cubic Ba₂RuTaO₆ (Fm3̄m) by PBE → density of states within about 0.2 eV of the Fermi level 0.350 states/eV per atom, spin polarisation near the Fermi level -80.36 %, largest spin moment on one atom 0.555 μB
silver, -1% biaxial strain parallel to (001) by PW91 → density of states within about 0.2 eV of the Fermi level 0.260 states/eV per atom, mean Fermi velocity 14.27 10⁵ m/s, Drude plasma energy (mean over directions) 9.256 eV, Drude plasma energy (in the basal plane) 9.255 eV, Drude plasma energy (along c) 9.259 eV, resistivity times mean free path, ρλ (mean over directions) 8.336 10⁻¹⁶ Ω m²; vs lab value: unstrained Ag (Fm-3m): plasma energy 9.1 eV (300 K, infrared Drude fit), plasma energy 9.01 eV
cubic molybdenum (Fm3̄m) by PBE → density of states within about 0.2 eV of the Fermi level 1.196 states/eV per atom, mean Fermi velocity 5.671 10⁵ m/s
Li2F (P-3m1) by AM05 → density of states within about 0.2 eV of the Fermi level 0.135 states/eV per atom
Hf2CN (R-3m), -1% biaxial strain in the (0001) plane by PBEsol → density of states within about 0.2 eV of the Fermi level 0.220 states/eV per atom, mean Fermi velocity 9.100 10⁵ m/s, mean in-plane stress, positive in tension -5.868 GPa
half-Heusler LiInGe (F-43m) by r²SCAN → density of states within about 0.2 eV of the Fermi level 0.009 states/eV per atom
gray antimony (Sb), +2% biaxial strain parallel to (101̄0), zero out-of-plane strain by WC (remark: doubtful) → density of states within about 0.2 eV of the Fermi level 0.070 states/eV per atom
Zr2MoC (P63/mmc) by PBEsol → density of states within about 0.2 eV of the Fermi level 0.973 states/eV per atom